First-principles data

β-silicon nitride, complex of P substituting for Si and P substituting for Si | HSE06 (remark: P_Si–P_Si(-6) may not be converged; some electrons of P_Si–P_Si(-6) may be the host's own) | metastable transition level above valence band (-5/-6) 5.01 eV | metastable transition level below conduction band (-5/-6) 0.76 eV
α-alumina, complex of H at an interstitial site and a vacant Al site | r2SCAN (remark: the host may rearrange around v_Al–H_i(-4); v_Al–H_i(-4) may not be converged) | metastable transition level above valence band (-3/-4) 5.11 eV
InGaZnO4 (IGZO) (P2/m, no. 10), vacant Zn site, an ordered alloy | HSE06 | metastable transition level above valence band (0/-1) 1.22 eV | metastable transition level below conduction band (0/-1) 1.76 eV | metastable transition level above valence band (-1/-2) 1.11 eV | metastable transition level below conduction band (-1/-2) 1.88 eV